Within r2SCAN meta-GGA, SrMg2Pt in Cmcm is found to have an average Sr Bader charge of 1.28 e, an average Mg Bader charge of 1.07 e and an average Pt Bader charge of -3.43 e.